Within PET-OMAD-S (machine-learned potential), Pb4S2SeTe (I-4m2) is found to have a unit cell volume of 456.7 Å³, a number of formula units Z of 2 and a volume per atom of 28.54 Å³.

BeCs₃Cl₅ (I4/mcm) was studied in r2SCAN+rVV10, where its unit cell volume equals 1138 Å³ and its number of formula units Z equals 4.

Within GGA-PBEsol, Ag₃Rh₃Ru₂ (Pmm2) is found to have a unit cell volume of 116.6 Å³, a number of atoms in the cell of 8 and a volume per atom of 14.57 Å³.

AlRu₄Ti₃ (I4/mmm) was studied in GGA-PBEsol, where its unit cell volume equals 222.1 Å³, its number of formula units Z equals 2 and its volume per atom equals 13.88 Å³.

CuAg₃ (I4/mmm) was studied in EAM (force field), where its unit cell volume (8 atoms) equals 128.2 Å³.

simple cubic Bi (Pm-3m) was studied in GGA-PBE, where its unit cell volume (1 atom) equals 35.10 Å³.

YSi₂NbO₈ (I4̄m2) was studied in DFT-LDA, where its unit cell volume (24 atoms) equals 257.8 Å³.

Within GGA-PBEsol, cubic double perovskite barium zinc tungstate is found to have a unit cell volume (40 atoms) of 528.4 Å³ and a volume per atom of 13.21 Å³.

Cu₂Pd₃ (I4/mmm) was studied in r²SCAN, where its unit cell volume equals 136.0 Å³ and its number of formula units Z equals 2.

VZr₂Si₂ (P4/mbm) was studied in r²SCAN, where its unit cell volume equals 171.1 Å³ and its number of formula units Z equals 2.

Zr₂HfC₃ (I4/mmm) was studied in DFT-LDA, where its unit cell volume equals 148.4 Å³ and its number of formula units Z equals 2.

Within r²SCAN, AgNO₃ (silver nitrate) (R3c) is found to have a unit cell volume (hexagonal axes) of 377.1 Å³ and a number of formula units Z of 6.